Calculated properties

Sc4Ru2PdCu [R-3m] was studied in r2SCAN, where its shear modulus μ equals 50.8 GPa, its modulus of elasticity in tension equals 135 GPa, its negative ratio of transverse to axial strain equals 0.33, its mass density equals 6.86 g cm⁻³, its bulk modulus B equals 132 GPa and its A^U equals 0.10.
Vacancy-mediated Sn diffusion on the W sublattice in bcc tungsten was studied in r2SCAN, where its barrier to long-range migration in three dimensions equals 2.41 eV, its highest transition state energy for dopant hopping equals 0.55 eV, its activation energy for diffusion equals 5.16 eV, its vacancy formation energy equals 3.67 eV and its vacancy–solute binding energy (positive values indicate attraction) equals 0.92 eV.
AcCoSbO6 [C2] was studied in r²SCAN+U shifted to the HSE06 gap, where its photon energy at which the direct absorption coefficient reaches 1 μm⁻¹ equals 3.19 eV, its calculated onset energy in excess of the band gap E_g equals 0.06 eV, its photon energy at which the direct absorption coefficient reaches 10 μm⁻¹ equals 3.54 eV, its optical absorption coefficient for vertical transitions at a wavelength of 589 nm equals 0.00 per μm and its ideal PCE at 0.5 μm absorber thickness (direct transitions only) equals 2.9 %.
Within PBEsol, TaPt7 [C2/m] is found to have a calculated band gap of 0.00 eV.
Within HSE06, AgInGeSe4 [I-4] is found to have a calculated smallest valence-to-conduction band separation at the same k-point of 1.87 eV and a calculated band gap including spin-orbit coupling of 1.75 eV. In the lab, AgInGeSe4 (tetragonal) shows a band gap of 1.58 eV.
Within r²SCAN + SOC, NiPd6Sn [P4/mmm] is found to have a nickel orbital moment m_orb for S ∥ c of 0.091 μB and a Ni orbital moment for magnetization along the b axis of 0.088 μB.
C30H22N2O2S4 [P-1] was studied in r²SCAN+rVV10, where its electron effective mass along b equals 8.2 m_e.
Within r2SCAN, MnNi6Zn2 [Fmmm] is found to have a worst-axis ρ_0λ of 10.5 ×10⁻¹⁶ Ω m² and a degree of transport spin polarisation of 57 %.
Within HSE06, Ba2MgIrO6 [Fm-3m] is found to have an ε_inf of 5.18, a RI of 2.28, a birefringence of 0.000, a reflectance R (hν < E_g) of 0.152 and an electronic dipole polarizability of 18.3 Å³ per formula unit.
sulfur [P3_121] was studied in r²SCAN+D4, where its magnetization M equals 0.00 μB per atom.
Within WC, HfGeN2O [I4mm] is found to have a cell volume per atom of 15.6 Å^3/atom.
Within HSE06, BaNiF6 [R-3m] is found to have a calculated smallest valence-to-conduction band separation at the same k-point of 4.36 eV and a calculated band gap including spin-orbit coupling of 4.31 eV.